Calculated properties

Q: What does HSE06 give for Cu at an interstitial site (Cuᵢ) in sellaite (magnesium fluoride)?
A: The ZPL energy for electron capture by the +2 charge state is 5.99 eV, the structural relaxation energy after a defect of charge +2 captures an electron is 2.17 eV, the average phonon energy for electron capture in charge state +2 is 62 meV, the Huang–Rhys factor (lower bound) for electron capture in the +2 charge state is 34.8, the classical ΔE_b for nonradiative electron capture at charge +2 is 1.69 eV and the PL peak position for radiative electron capture by the +2 charge state is 3.82 eV.

Q: What does r²SCAN give for Pd₄Ga₃ in R-3?
A: The 15 component of the elastic stiffness tensor in Voigt notation is -27.1 GPa.

Task: estimate the r²SCAN result for Ba₃Ag₂Sn₇ in Cmmm.
Answer: unscreened free-carrier plasma energy ħω_p 3.27 eV, smallest eigenvalue of the unscreened plasma frequency tensor 2.07 eV, lowest-energy plasmon 11.22 eV, plasmonic figure of merit −ε′/ε″ at 633 nm 0.35, solar absorptivity of the opaque material 36 % and visible light transmission (VLT) through a 10 nm film 29 %

Q: What does r²SCAN give for Fe₆Sn in R-3m?
A: The compression modulus is 153 GPa.